First-principles data

Compound  Space group  Theory  Remark  Result
trigonal PbNi2Cl6  P-31m  PBEsol+SOC  another spin order may be lower  net moment 3.99 μB/formula unit
cubic Mn3Ir2Al  Fd-3m  r2SCAN  -  net moment per formula unit 0.07 μB
trigonal BaAg2Se2  P-3m1  r2SCAN  -  total spin moment 0.00 μB/formula unit
monoclinic Sr3W2O9  C2  r2SCANh  -  total magnetic moment 0.00 μB/formula unit
NbS2Br2  P-1  r2SCAN+D4  -  magnetic moment per formula unit 0.00 μB
ThV2O7  I4/mmm  r2SCAN  -  magnetic moment per formula unit 0.00 μB
CsLuSc2Zr2N6  P-3m1  PBEsol  -  magnetic moment per formula unit 0.00 μB
BaMn2Ge2  I4/mmm  r2SCAN  -  net magnetic moment per formula unit 0.00 μB
monoclinic CsRbSn2P2  P21/m  r2SCAN  -  total magnetic moment 0.00 μB/formula unit
rhombohedral Ni3WO6  R3  r2SCAN+U  -  magnetic moment 0.00 μB per formula unit
tetragonal NdCdAsO  P4/nmm  PBE  4f moments left out  total spin moment 0.00 μB/formula unit
WCo4  I4/m  r2SCAN  another spin order may be lower  total spin moment per formula unit 5.33 μB
V2Sn3S8Se2  P3m1  PBEsol  another spin order may be lower  total magnetic moment 2.15 μB/formula unit
ErBiCl6  C2  HSE06+D3  4f moments left out  magnetic moment per formula unit 0.00 μB
tetragonal Co2FeGa  P4/mmm  LDA  other calculations of this phase find no net moment  total spin moment 4.77 μB per formula unit
half-Heusler ZrCoSb  F-43m  r2SCAN  -  magnetic moment 0.00 μB per formula unit
tetragonal Cs2RhCl5  P4/mmm  SCAN+rVV10  -  total magnetic moment per formula unit 0.22 μB
orthorhombic Zr3N3SF  Cmcm  r2SCAN  -  magnetic moment 0.00 μB/formula unit
monoclinic Tl2CdNpS4  P2/m  r2SCAN+rVV10  -  total magnetic moment 0.00 μB/formula unit
orthorhombic Co3Pt2Ni3  Pmmm  OFR2  another spin order may be lower  net moment 8.59 μB per formula unit
tetragonal BaGa2Se4  I422  r2SCAN+rVV10  -  total magnetic moment per formula unit 0.00 μB
orthorhombic Ti3Co3RuAl  C2221  LDA  doubtful: the smearing may have much effect on the result  total spin moment 0.00 μB per formula unit
tetragonal ScFe2B2C  I4/mmm  r2SCAN  -  magnetic moment 0.00 μB/formula unit
trigonal Mg3Si2S6  P-31c  r2SCAN+rVV10  -  net moment 0.00 μB per formula unit
orthorhombic KLiPdAs2  Cmcm  r2SCAN+rVV10  -  total spin moment 0.00 μB/formula unit
ScZrAs2  P4/mmm  r2SCAN  -  magnetic moment 0.00 μB per formula unit
hexagonal Mo3Rh2Co  P-6m2  LDA  -  net moment 0.35 μB/formula unit
orthorhombic Zr18Ni2Ge3Si  Pmmm  PBE  -  total spin moment 0.00 μB/formula unit
trigonal CsSn2  P-3m1  PBEsol  -  total magnetic moment 0.00 μB/formula unit
orthorhombic CuZn3O3  Pmm2  r2SCAN  -  net magnetic moment per formula unit 0.00 μB
Ni2InSb3  P21/m  r2SCAN+rVV10  -  magnetic moment 0.00 μB per formula unit
Mn6Fe  C2/m  r2SCAN  -  magnetic moment per formula unit 0.00 μB